First-principles data

At the r2SCAN+rVV10 level, the rubidium lithium chromium iodide Rb₂LiCrI₆ (space group P3̄m1) shows a formation energy of -1.21 eV/atom.
According to PBE+U, Na5Co2F12 (space group P1) has a formation energy of -2.57 eV/atom.
According to vdW-DF-cx, P₂SbSe₆Tl (space group R3) has a formation energy of -0.15 eV/atom.
According to r2SCAN+rVV10, TlCr2SbO6 (space group R-3) has a formation energy of -1.89 eV/atom.
At the DFT-r2SCAN level, the lithium palladium copper hydride LiPd₂CuH (space group P4/mmm) shows a formation energy of -0.28 eV/atom.
At the PET-OMat-S+D3(BJ) (machine-learned potential) level, HfSiC2 (space group P-4m2) shows a formation energy of -0.03 eV/atom.
At the r2SCAN+rVV10 level, the cadmium manganese iodide Cd₅Mn₃I₁₆ (space group C2) shows a formation energy of -0.70 eV/atom.
At the r2SCAN+rVV10 level, BaCl₆Ge₂ (space group P3̄) shows a formation energy of -1.58 eV/atom.